Formula & Symmetry & Theory & Remark & Result \\
\hline
copper disulfide & Pnnm, no. 58 & vdW-DF3-opt2 & - & total spin moment per formula unit 0.00 μB \\
Co3 Hf8 Ni1 & P4/mmm, no. 123 & optPBE-vdW & another spin order may be lower & net moment 1.41 μB/formula unit \\